DFT results

According to DFT-PBEsol, the Mg_Mo defect in β-molybdenum diboride (No. 166) (1 in 8) has a density of states within about 0.4 eV of the Fermi energy of 0.232 states/eV per atom.